Calculated properties

formula & space group & method & result \\
\hline
Mg2Zr3Rh3 & P63/mcm & r²SCAN & imaginary part of the interband dielectric function at 0.5 eV 85; imaginary part of the interband dielectric function at 0.75 eV 58; imaginary part of the interband dielectric function at 1 eV 35; imaginary part of the interband dielectric function at 1.25 eV 38; imaginary part of the interband dielectric function at 1.5 eV 26; imaginary part of the interband dielectric function at 2 eV 23 \\
Zr4CBi2N & P-3m1 & r²SCAN & main component V$_{zz}$ of the EFG tensor at C 0.14 ×10²¹ V/m²; (V$_{xx}$ − V$_{yy}$)/V$_{zz}$ at the C site 0.00; main component V$_{zz}$ of the EFG tensor at Bi -44.2 ×10²¹ V/m²; (V$_{xx}$ − V$_{yy}$)/V$_{zz}$ at the Bi site 0.00; modulus of the bismuth nuclear quadrupole coupling e²Qq/h 451 MHz; highest ν$_{NQR}$(Bi) 75.2 MHz \\